First-principles data

| formula | symmetry | method | cell volume (12 atoms) [Å³] |
|---|---|---|---|
| La4Pd4ZnSn3 | No. 6 | r²SCAN | 286.6 |